r2SCAN+rVV10 run on amorphous Hf₀.₅₇Al₀.₄₃O₁.₇₈₅ (remark: a learned potential made the glass) finished: density (d) = 7.380 g/cm3, Young's modulus = 155.003 GPa, average coordination number of the cations = 5.748, average bond length d_avg = 2.003 angstrom, formation energy per atom = -3.531 eV per atom
GGA-PBEsol run on Mo-Cu compound MoCu₂ (I4/mmm), lattice fixed to that of NbCu₂ finished: resistivity ρ at 300 K = 14.6 uOhm cm